InGaAs₂(001)/Ti₂AlN interface
functional: r2SCAN with HSE06 band edges
remark: this method failed a lab check: a barrier's change between two contacts on one III–V crystal; this method failed a lab check: a barrier's change between two nitrides or other such compounds on Si or Ge
electron injection barrier: -0.135 eV
hole injection barrier: 0.654 eV

LaBi(100)/ZnGeP₂(100) stack
functional: r2SCAN+rVV10 with HSE06 band edges
remark: this method failed a lab check: a barrier's change between two metals on one substrate
electron injection barrier: 1.15 eV
hole injection barrier: 0.718 eV